* C6H11NO2 (P-1): r2SCAN + spin-orbit coupling spin splitting of the valence band 0.00 meV, coefficient α of the SOC-induced valence-band spin splitting 0.00 eV Å, spin splitting Δ_CB 0.00 meV, SOC-induced spin-splitting parameter α (conduction band) 0.00 eV Å
* ScCuCaTeSe2 (Cmcm): r2SCAN + spin-orbit coupling spin splitting of the valence band 0.00 meV, coefficient α of the SOC-induced valence-band spin splitting 0.00 eV Å, spin splitting Δ_CB 0.00 meV, SOC-induced spin-splitting parameter α (conduction band) 0.00 eV Å
* VRbCl6 (C2/m): r2SCAN + spin-orbit coupling spin splitting of the valence band 0.00 meV, coefficient α of the SOC-induced valence-band spin splitting 0.00 eV Å, spin splitting Δ_CB 0.00 meV, SOC-induced spin-splitting parameter α (conduction band) 0.00 eV Å
* C7H3Cl2N (C2/m): r2SCAN + spin-orbit coupling spin splitting of the valence band 0.00 meV, coefficient α of the SOC-induced valence-band spin splitting 0.00 eV Å, spin splitting Δ_CB 0.00 meV, SOC-induced spin-splitting parameter α (conduction band) 0.00 eV Å
* SrPbBr4 (C2/m): r2SCAN + spin-orbit coupling spin splitting of the valence band 0.00 meV, coefficient α of the SOC-induced valence-band spin splitting 0.00 eV Å, spin splitting Δ_CB 0.00 meV, SOC-induced spin-splitting parameter α (conduction band) 0.00 eV Å
* Zn2SiO5 (Imm2): r2SCAN + spin-orbit coupling spin splitting of the valence band 0.00 meV, spin splitting Δ_CB 0.00 meV
* CsYCr2O8 (P-3m1): r2SCAN + spin-orbit coupling spin splitting of the valence band 0.00 meV, coefficient α of the SOC-induced valence-band spin splitting 0.00 eV Å, spin splitting Δ_CB 0.00 meV, SOC-induced spin-splitting parameter α (conduction band) 0.00 eV Å
* Ga2CaI8 (C2/m): r2SCAN + spin-orbit coupling spin splitting of the valence band 0.00 meV, coefficient α of the SOC-induced valence-band spin splitting 0.00 eV Å, spin splitting Δ_CB 0.00 meV, SOC-induced spin-splitting parameter α (conduction band) 0.00 eV Å
* TlGeSbO4 (P21/m): r2SCAN + spin-orbit coupling spin splitting of the valence band 0.00 meV, coefficient α of the SOC-induced valence-band spin splitting 0.00 eV Å, spin splitting Δ_CB 0.00 meV, SOC-induced spin-splitting parameter α (conduction band) 0.00 eV Å
* K2Ge3As3 (Pnnm): r2SCAN + spin-orbit coupling spin splitting of the valence band 0.00 meV, coefficient α of the SOC-induced valence-band spin splitting 0.00 eV Å, spin splitting Δ_CB 0.00 meV, SOC-induced spin-splitting parameter α (conduction band) 0.00 eV Å
* CdMg2K3F9 (P-3m1): r2SCAN + spin-orbit coupling spin splitting of the valence band 0.00 meV, coefficient α of the SOC-induced valence-band spin splitting 0.00 eV Å, spin splitting Δ_CB 0.00 meV, SOC-induced spin-splitting parameter α (conduction band) 0.00 eV Å
* PaAc2TlS6 (R3): r2SCAN + spin-orbit coupling spin splitting of the valence band 19 meV, spin splitting Δ_CB 66 meV
* RbH3Se2 (Cmc21): r2SCAN + spin-orbit coupling spin splitting of the valence band 20 meV, spin splitting Δ_CB 0.00 meV, SOC-induced spin-splitting parameter α (conduction band) 0.12 eV Å
* C12H8O4N2 (P-1): r2SCAN + spin-orbit coupling spin splitting of the valence band 0.00 meV, coefficient α of the SOC-induced valence-band spin splitting 0.00 eV Å, spin splitting Δ_CB 0.00 meV, SOC-induced spin-splitting parameter α (conduction band) 0.00 eV Å
* triclinic CaHPO4 (P1): r2SCAN + spin-orbit coupling spin splitting of the valence band 0.00 meV, spin splitting Δ_CB 0.00 meV
* SnAg2SrSe2S2 (C2): r2SCAN + spin-orbit coupling spin splitting of the valence band 0.00 meV, spin splitting Δ_CB 0.00 meV, SOC-induced spin-splitting parameter α (conduction band) 0.10 eV Å
* CsNF6 (R-3m): r2SCAN + spin-orbit coupling spin splitting of the valence band 0.00 meV, coefficient α of the SOC-induced valence-band spin splitting 0.00 eV Å, spin splitting Δ_CB 0.00 meV, SOC-induced spin-splitting parameter α (conduction band) 0.00 eV Å
* Na2ZnCl2F2 (C2/m): r2SCAN + spin-orbit coupling spin splitting of the valence band 0.00 meV, coefficient α of the SOC-induced valence-band spin splitting 0.00 eV Å, spin splitting Δ_CB 0.00 meV, SOC-induced spin-splitting parameter α (conduction band) 0.00 eV Å
* CaSn3Se4 (Pm): r2SCAN + spin-orbit coupling spin splitting of the valence band 9 meV, spin splitting Δ_CB 88 meV
* InPaGe2O8 (I-4m2): r2SCAN + spin-orbit coupling spin splitting of the valence band 0.00 meV, spin splitting Δ_CB 71 meV
* ZrGeTe3Se (Cmc21): r2SCAN + spin-orbit coupling spin splitting of the valence band 36 meV, coefficient α of the SOC-induced valence-band spin splitting 0.83 eV Å, spin splitting Δ_CB 0.00 meV
* V4Zn4Cs2O15 (C2/c): r2SCAN + spin-orbit coupling spin splitting of the valence band 0.00 meV, coefficient α of the SOC-induced valence-band spin splitting 0.00 eV Å, spin splitting Δ_CB 0.00 meV, SOC-induced spin-splitting parameter α (conduction band) 0.00 eV Å
* TaGaBa2O6 (Fm-3m): r2SCAN + spin-orbit coupling spin splitting of the valence band 0.00 meV, coefficient α of the SOC-induced valence-band spin splitting 0.00 eV Å, spin-orbit split-off energy of the conduction band 0.34 eV, spin splitting Δ_CB 0.00 meV, SOC-induced spin-splitting parameter α (conduction band) 0.00 eV Å
* Cs3K3HgF8 (R-3m): r2SCAN + spin-orbit coupling spin splitting of the valence band 0.00 meV, coefficient α of the SOC-induced valence-band spin splitting 0.00 eV Å, spin splitting Δ_CB 0.00 meV, SOC-induced spin-splitting parameter α (conduction band) 0.00 eV Å